| formula | symmetry | functional | remark | result |
|---|---|---|---|---|
| aluminum orthotantalate (AlTaO4) | I4_1md | r2SCAN+rVV10 | - | cell volume V 245.8 Å³; number of atoms in the cell 24; volume per atom 10.24 Å³ |
| Al3FeZr2 | R-3m | DFT (PBE) | - | cell volume V (hexagonal axes, 18 atoms) 304.4 Å³; volume per atom 16.91 Å³ |
| PbCdNa2O4 | I-42m | BEEF-vdW | - | cell volume V 280.5 Å³; number of formula units Z 2 |
| Al3NiPt2Ti2Hf | Amm2 | BLYP | - | cell volume V 298.9 Å³; number of atoms in the cell 18 |
| InAu2Pd9 | P4/mmm | DFT (r2SCAN) | - | cell volume V (Z = 1) 187.9 Å³; volume per atom 15.66 Å³ |
| C12H10CuN6O3 | P-1 | r2SCAN+rVV10 | - | cell volume V 606.1 Å³; number of atoms in the cell 64; volume per atom 9.470 Å³ |
| VCrRbO3F3 | Pnma | r2SCAN+U | - | cell volume V 495.4 Å³; number of atoms in the cell 36 |
| lanthanum orthoniobate (LaNbO4) | Cmmm | DFT (r2SCAN) | - | cell volume V 177.0 Å³; number of formula units Z 2 |
| Cu3Au-type Au3Pd | - | DFT (r2SCAN) | - | cell volume V 67.34 Å³; number of atoms in the cell 4; volume per atom 16.83 Å³ |
| Ta4W3Mo4 | C2/m | DFT (r2SCAN) | - | cell volume V (Z = 2) 361.6 Å³ |
| L12 Pd3Yb | - | DFT (PBEsol) | - | cell volume V 65.92 Å³; number of formula units Z 1; volume per atom 16.48 Å³ |
| Nb12Cs5O32 | C2/m | DFT (r2SCAN) | - | cell volume V (Z = 2) 1681 Å³; volume per atom 17.15 Å³ |
| trirhenium nonachloride (ReCl3) | R-3m | HSEsol | it relaxed far from the starting structure | cell volume V (hexagonal axes) 2050 Å³; number of atoms in the cell 72; volume per atom 28.47 Å³ |
| cubic boron nitride | - | MS2 | - | cell volume V (Z = 4) 46.70 Å³ |
| AlAuSe2 | P2_1/m | r2SCAN+rVV10 | - | cell volume V 206.1 Å³; number of formula units Z 2 |
| InGe | F-43m | DFT-LDA | - | cell volume V 219.3 Å³; number of atoms in the cell 8 |
| PtSrSi3 | Fmm2 | SG4 | - | cell volume V (20 atoms) 361.5 Å³ |
| TaTiO4 | P-42_1m | r2SCAN+U | - | cell volume V (12 atoms) 136.9 Å³; volume per atom 11.41 Å³ |
| Mo6W | R-3m | DFT (PBEsol) | - | cell volume V (hexagonal axes, Z = 3) 322.9 Å³ |
| Tl3AsSeS2 | Cm | PET-OMAD-S (machine-learned potential) | - | cell volume V (Z = 2) 370.5 Å³ |
| SnPtZn | F-43m | PET-MAD-S 1.6 (machine-learned potential) | - | cell volume V (Z = 4) 234.9 Å³ |
| Al6FeSi2 | P-62m | DFT (r2SCAN) | - | cell volume V 136.5 Å³; number of formula units Z 1 |
| Sn4Sc4Ba5NaRb | I4mm | r2SCAN+rVV10 | - | cell volume V 1212 Å³; number of atoms in the cell 30 |
| Pt3Ir5Mo7W | Pm | MACE-MPA-0 (machine-learned potential) | - | cell volume V (Z = 1) 240.2 Å³; volume per atom 15.01 Å³ |
| YLa7Se12 | C2 | DFT (r2SCAN) | - | cell volume V 1382 Å³; number of atoms in the cell 40 |
| KPt2Se3 | R-3m | DFT (PBE) | - | cell volume V (hexagonal axes, 36 atoms) 968.0 Å³ |
| Sc6O | P-31m | DFT (r2SCAN) | - | cell volume V (Z = 1) 147.0 Å³; volume per atom 20.99 Å³ |
| SbSeO | I4/mmm | MACE-MPA-0 (machine-learned potential) | - | cell volume V (12 atoms) 240.1 Å³ |
| copper (Cu) | - | OFR2 | - | cell volume V 45.00 Å³; number of atoms in the cell 4; volume per atom 11.25 Å³ |
| Ag2TeI6 | R-3 | PET-OMat-S+D3(BJ) (machine-learned potential) | - | cell volume V (hexagonal axes, 27 atoms) 929.7 Å³ |
| vanadium(IV) fluoride (VF4) | Pmna | r2SCAN+U+rVV10 | - | cell volume V (10 atoms) 121.1 Å³ |
| TiNbSr2O6 | P4/mmm | PET-OMat-S (machine-learned potential) | - | cell volume V 130.1 Å³; number of atoms in the cell 10 |